Calculated properties

H in Ir–100 ppm Pd at 480 °C and −0.6 GPa by PBE with harmonic transition-state theory and trapping (remark: positive pressure is hydrostatic tension) => log₁₀[D_app/(m² s⁻¹)] -9.875